| crystal | symmetry | theory | remark | result |
|---|---|---|---|---|
| O4SeV | P2_1/c, #14 | r²SCAN+U | - | unit cell volume (24 atoms) 309.6 Å³ |
| Mo10Ge3Si3 | Fmm2 | DFT (PBE) | - | unit cell volume (64 atoms) 951.5 Å³ |
| Y2Mo4Al3C3 | C2/c | r2SCAN meta-GGA | - | cell volume (48 atoms) 721.9 Å³ |
| HgNSr | P4_2/mmc, #131 | DFT (PBEsol) | - | cell volume V 128.0 Å³; number of atoms in the cell 6 |
| CaIr4La | R-3m, #166 | r2SCAN meta-GGA | - | unit cell volume (hexagonal axes, Z = 6) 665.3 Å³; volume per atom 18.48 Å³ |
| cubic perovskite BaMoO3 | Pm-3m, #221 | r²SCAN+rVV10 | - | volume of the conventional unit cell (Z = 1) 65.40 Å³ |
| chalcopyrite CdSnAs2 | I-42d | r2SCAN meta-GGA | - | cell volume 454.4 Å³; number of formula units Z 4 |
| AgAu2Cu3In2 | C222, #21 | vdW-DF2 | - | cell volume (16 atoms) 304.4 Å³; volume per atom 19.02 Å³ |
| L12 TiCo3 | Pm-3m | DFT (PBEsol) | - | cell volume V 44.46 Å³; number of atoms in the cell 4 |
| AsCo2Mn | I-4, #82 | r2SCAN meta-GGA | - | unit-cell volume (32 atoms) 411.5 Å³; volume per atom 12.86 Å³ |
| AlAu3Sc | C2/m, #12 | r2SCAN meta-GGA | - | cell volume V 349.0 Å³; number of formula units Z 4; volume per atom 17.45 Å³ |
| Ba2InOSb | P2_1/m, #11 | r²SCAN+rVV10 | - | cell volume (Z = 2) 319.2 Å³ |
| BiCrF6 | R-3, #148 | r2SCAN meta-GGA | doubtful: two programs disagree under PBEsol | volume of the conventional unit cell (hexagonal axes, Z = 3) 351.3 Å³; volume per atom 14.64 Å³ |
| ZnIn2SnO6 | P-6m2 | DFT (PBE) | - | unit cell volume 132.6 Å³; number of formula units Z 1; volume per atom 13.26 Å³ |
| F8Na3Pa | I4/mmm, #139 | SevenNet-l3i5 (machine-learned potential) | - | cell volume V (24 atoms) 336.4 Å³ |
| chalcopyrite BeCN2 | - | r2SCAN meta-GGA | - | unit-cell volume 97.60 Å³; number of formula units Z 4 |
| CN4Nb4W | Amm2, #38 | r2SCAN meta-GGA | - | cell volume 215.4 Å³; number of atoms in the cell 20 |
| P2Ta | C2/m, #12 | r²SCAN+SOC | - | unit cell volume (12 atoms) 191.1 Å³ |
| RbTlCl2 | Fm-3m | HSEsol | - | volume of the conventional unit cell (Z = 4) 450.6 Å³ |
| PoSn | R3m, #160 | r²SCAN+rVV10 | - | volume of the unit cell (hexagonal axes, Z = 3) 205.9 Å³; volume per atom 34.31 Å³ |
| AsIn4P2Sb | P-4m2, #115 | PBE+D3(BJ) | - | volume of the conventional unit cell 230.4 Å³; number of formula units Z 1 |
| GdCuAl3 | I4mm | r2SCAN meta-GGA | - | conventional cell volume 182.2 Å³; number of formula units Z 2 |
| beta-NaFeO2-type MgN2Sn | - | HSE06 hybrid DFT | - | unit-cell volume (Z = 4) 221.3 Å³ |
| CoInNi2Sb | P-6m2, #187 | r2SCAN meta-GGA | - | unit-cell volume (Z = 1) 76.46 Å³ |